DFT results

## Cs2KVCl6 in Fm-3m
GGA-PBEsol results
remark: doubtful: the average over energy may be far from the value at the Fermi level itself, and can even change the other way
density of states within about 0.2 eV of the Fermi level: 0.770 states/eV per atom

## Cr2O5 in Pmmn
r²SCAN results
mean field temperature: 396 K
Curie Weiss temperature: -207 K
magnon bandwidth: 248 meV
fastest magnon speed: 60 km/s
measured: Cr2O5 (phase not stated): Curie-Weiss temperature -140 K

## Sn7As6Te in R-3
r²SCAN results
net magnetic moment: 0.00 μB/atom

## largely disordered Ni3Ca/amorphous HfO2
r²SCAN with HSE06 band edges results
remark: a learned potential made the glass; doubtful
hole barrier: 4.247 eV

## Cm(IO3)3 in P2_1/c
r²SCAN results
energy above hull: 7 meV/atom
cohesive energy: 3.55 eV/atom
density: 6.16 g/cm³
net moment: 0.00 μB per formula unit
formation energy with spin-orbit coupling: -0.978 eV/atom

## monoclinic HfO2, fluorine–barium defect pair (F_i–Ba_Hf)
HSE results
remark: Ba_Hf–F_i can rearrange into a lower defect; the host may rearrange around Ba_Hf(0); F_i can rearrange into a lower defect
binding energy (positive if they attract) (Ba_Hf(0) + F_i(-1) → Ba_Hf–F_i(-1)): 1.82 eV

## SnPO3F in P2_1/c
HSE06+D3 results
net magnetic moment: 0.00 μB/atom

## Li2ZnCoF6 in R3
r²SCAN+U results
other spins edge below the valence band top: 0.69 eV
other spins edge above the conduction band bottom: 0.32 eV